At the r²SCAN level, Ca2 In1 Sn1 [Fm-3m, cubic] shows a volume-specific absorption cross-section σ_abs/V of a small sphere in H₂O (400–700 nm) of 27 μm²/μm³ and a volume-specific absorption cross-section σ_abs/V of a small sphere in H₂O (700–1350 nm) of 5.3 μm²/μm³. At the r2SCAN+rVV10 level, La2 Rh1 Te1 [R-3m, rhombohedral] shows a volume-specific absorption cross-section σ_abs/V of a small sphere in H₂O (400–700 nm) of 11 μm²/μm³ and a volume-specific absorption cross-section σ_abs/V of a small sphere in H₂O (700–1350 nm) of 6.8 μm²/μm³. At the r²SCAN level, Al1 Ba3 Zn3 [Cmcm, orthorhombic] shows a volume-specific absorption cross-section σ_abs/V of a small sphere in H₂O (400–700 nm) of 26 μm²/μm³ and a volume-specific absorption cross-section σ_abs/V of a small sphere in H₂O (700–1350 nm) of 5.4 μm²/μm³. At the r²SCAN level, Au1 Sc4 Zn3 [P4/mmm, tetragonal] shows a volume-specific absorption cross-section σ_abs/V of a small sphere in H₂O (400–700 nm) of 19 μm²/μm³ and a volume-specific absorption cross-section σ_abs/V of a small sphere in H₂O (700–1350 nm) of 8.0 μm²/μm³. At the r²SCAN level, B2 Co5 Mg2 Si1 [P4/mbm, tetragonal] shows a volume-specific absorption cross-section σ_abs/V of a small sphere in H₂O (400–700 nm) of 18 μm²/μm³ and a volume-specific absorption cross-section σ_abs/V of a small sphere in H₂O (700–1350 nm) of 5.7 μm²/μm³. At the r²SCAN level, Pt1 Zn3 [Pmmn, orthorhombic] shows a volume-specific absorption cross-section σ_abs/V of a small sphere in H₂O (400–700 nm) of 22 μm²/μm³ and a volume-specific absorption cross-section σ_abs/V of a small sphere in H₂O (700–1350 nm) of 3.0 μm²/μm³. At the r²SCAN level, Zr4Ga2CN [P-3m1] shows a volume-specific absorption cross-section σ_abs/V of a small sphere in H₂O (400–700 nm) of 15 μm²/μm³ and a volume-specific absorption cross-section σ_abs/V of a small sphere in H₂O (700–1350 nm) of 5.1 μm²/μm³. At the r²SCAN level, Fe1 Ru1 V1 [P-3m1, trigonal] shows a volume-specific absorption cross-section σ_abs/V of a small sphere in H₂O (400–700 nm) of 7.6 μm²/μm³ and a volume-specific absorption cross-section σ_abs/V of a small sphere in H₂O (700–1350 nm) of 3.6 μm²/μm³. At the r²SCAN level, Pd1 Ru5 Zr6 [Immm, orthorhombic] shows a volume-specific absorption cross-section σ_abs/V of a small sphere in H₂O (400–700 nm) of 12 μm²/μm³ and a volume-specific absorption cross-section σ_abs/V of a small sphere in H₂O (700–1350 nm) of 5.5 μm²/μm³. According to r²SCAN, Au1 Hf1 In1 Mg1 [P4mm, tetragonal] has a volume-specific absorption cross-section σ_abs/V of a small sphere in H₂O (400–700 nm) of 12 μm²/μm³ and a volume-specific absorption cross-section σ_abs/V of a small sphere in H₂O (700–1350 nm) of 4.7 μm²/μm³. At the r2SCAN+rVV10 level, Ge1 Nb2 Se6 [C2/m, monoclinic] shows a volume-specific absorption cross-section σ_abs/V of a small sphere in H₂O (400–700 nm) of 12 μm²/μm³ and a volume-specific absorption cross-section σ_abs/V of a small sphere in H₂O (700–1350 nm) of 6.0 μm²/μm³. According to r²SCAN, Zr3Cu4Si4 [Immm] has a volume-specific absorption cross-section σ_abs/V of a small sphere in H₂O (400–700 nm) of 11 μm²/μm³ and a volume-specific absorption cross-section σ_abs/V of a small sphere in H₂O (700–1350 nm) of 5.2 μm²/μm³. According to r²SCAN, Fe2 Sn1 V1 [Fm-3m, cubic] has a volume-specific absorption cross-section σ_abs/V of a small sphere in H₂O (400–700 nm) of 13 μm²/μm³ and a volume-specific absorption cross-section σ_abs/V of a small sphere in H₂O (700–1350 nm) of 4.6 μm²/μm³. According to r²SCAN, Ir1 Ni3 [Cmmm, orthorhombic] has a volume-specific absorption cross-section σ_abs/V of a small sphere in H₂O (400–700 nm) of 10 μm²/μm³ and a volume-specific absorption cross-section σ_abs/V of a small sphere in H₂O (700–1350 nm) of 2.9 μm²/μm³. According to r²SCAN, B1 Ca2 Ge1 Pd6 [R-3m, rhombohedral] has a volume-specific absorption cross-section σ_abs/V of a small sphere in H₂O (400–700 nm) of 22 μm²/μm³ and a volume-specific absorption cross-section σ_abs/V of a small sphere in H₂O (700–1350 nm) of 7.9 μm²/μm³. At the r²SCAN level, Ca1 Si2 [I41/amd, tetragonal] shows a volume-specific absorption cross-section σ_abs/V of a small sphere in H₂O (400–700 nm) of 22 μm²/μm³ and a volume-specific absorption cross-section σ_abs/V of a small sphere in H₂O (700–1350 nm) of 5.0 μm²/μm³. At the r²SCAN level, SrCu2 [I41/amd] shows a volume-specific absorption cross-section σ_abs/V of a small sphere in H₂O (400–700 nm) of 28 μm²/μm³ and a volume-specific absorption cross-section σ_abs/V of a small sphere in H₂O (700–1350 nm) of 6.1 μm²/μm³. At the r²SCAN level, Ag2 Au9 Pt1 [P4/mmm, tetragonal] shows a volume-specific absorption cross-section σ_abs/V of a small sphere in H₂O (400–700 nm) of 28 μm²/μm³ and a volume-specific absorption cross-section σ_abs/V of a small sphere in H₂O (700–1350 nm) of 2.7 μm²/μm³. At the r²SCAN level, Ag1 Cu3 [C2/c, monoclinic] shows a volume-specific absorption cross-section σ_abs/V of a small sphere in H₂O (400–700 nm) of 31 μm²/μm³ and a volume-specific absorption cross-section σ_abs/V of a small sphere in H₂O (700–1350 nm) of 0.82 μm²/μm³. According to r²SCAN, Ag1 Au2 In2 Mg5 [P4/mbm, tetragonal] has a volume-specific absorption cross-section σ_abs/V of a small sphere in H₂O (400–700 nm) of 8.4 μm²/μm³ and a volume-specific absorption cross-section σ_abs/V of a small sphere in H₂O (700–1350 nm) of 1.4 μm²/μm³. At the r²SCAN level, Au1 Cu6 Ni2 [R-3m, rhombohedral] shows a volume-specific absorption cross-section σ_abs/V of a small sphere in H₂O (400–700 nm) of 18 μm²/μm³ and a volume-specific absorption cross-section σ_abs/V of a small sphere in H₂O (700–1350 nm) of 4.4 μm²/μm³. At the r²SCAN level, Ca1 Mg9 Ni3 [C2/m, monoclinic] shows a volume-specific absorption cross-section σ_abs/V of a small sphere in H₂O (400–700 nm) of 16 μm²/μm³ and a volume-specific absorption cross-section σ_abs/V of a small sphere in H₂O (700–1350 nm) of 4.5 μm²/μm³. According to r²SCAN, Cu1 Hf1 Rh1 Sc1 [F-43m, cubic] has a volume-specific absorption cross-section σ_abs/V of a small sphere in H₂O (400–700 nm) of 21 μm²/μm³ and a volume-specific absorption cross-section σ_abs/V of a small sphere in H₂O (700–1350 nm) of 8.3 μm²/μm³. At the r²SCAN level, Cu1 Rh1 Sn4 [I4/mcm, tetragonal] shows a volume-specific absorption cross-section σ_abs/V of a small sphere in H₂O (400–700 nm) of 11 μm²/μm³ and a volume-specific absorption cross-section σ_abs/V of a small sphere in H₂O (700–1350 nm) of 2.9 μm²/μm³. According to r²SCAN, V2 W3 [P-1, triclinic] has a volume-specific absorption cross-section σ_abs/V of a small sphere in H₂O (400–700 nm) of 11 μm²/μm³ and a volume-specific absorption cross-section σ_abs/V of a small sphere in H₂O (700–1350 nm) of 4.3 μm²/μm³. At the r²SCAN level, VW2Ir3 [Pmmm] shows a volume-specific absorption cross-section σ_abs/V of a small sphere in H₂O (400–700 nm) of 8.2 μm²/μm³ and a volume-specific absorption cross-section σ_abs/V of a small sphere in H₂O (700–1350 nm) of 4.9 μm²/μm³. At the r²SCAN level, Ni5AlB2 [Immm] shows a volume-specific absorption cross-section σ_abs/V of a small sphere in H₂O (400–700 nm) of 19 μm²/μm³ and a volume-specific absorption cross-section σ_abs/V of a small sphere in H₂O (700–1350 nm) of 4.7 μm²/μm³. At the r²SCAN level, ZnP3 [Pmmn] shows a volume-specific absorption cross-section σ_abs/V of a small sphere in H₂O (400–700 nm) of 10 μm²/μm³ and a volume-specific absorption cross-section σ_abs/V of a small sphere in H₂O (700–1350 nm) of 1.6 μm²/μm³. According to r²SCAN, Ba1 Rh1 Zn4 [Pmma, orthorhombic] has a volume-specific absorption cross-section σ_abs/V of a small sphere in H₂O (400–700 nm) of 23 μm²/μm³ and a volume-specific absorption cross-section σ_abs/V of a small sphere in H₂O (700–1350 nm) of 5.7 μm²/μm³. According to r²SCAN, Co3 Fe1 Zr4 [I4/mmm, tetragonal] has a volume-specific absorption cross-section σ_abs/V of a small sphere in H₂O (400–700 nm) of 11 μm²/μm³ and a volume-specific absorption cross-section σ_abs/V of a small sphere in H₂O (700–1350 nm) of 6.9 μm²/μm³. At the r²SCAN level, N1 Sc4 Se3 [Cmmm, orthorhombic] shows a volume-specific absorption cross-section σ_abs/V of a small sphere in H₂O (400–700 nm) of 19 μm²/μm³ and a volume-specific absorption cross-section σ_abs/V of a small sphere in H₂O (700–1350 nm) of 11 μm²/μm³. According to r²SCAN, Sc1 Si1 Zr1 [P4/nmm, tetragonal] has a volume-specific absorption cross-section σ_abs/V of a small sphere in H₂O (400–700 nm) of 15 μm²/μm³ and a volume-specific absorption cross-section σ_abs/V of a small sphere in H₂O (700–1350 nm) of 5.7 μm²/μm³.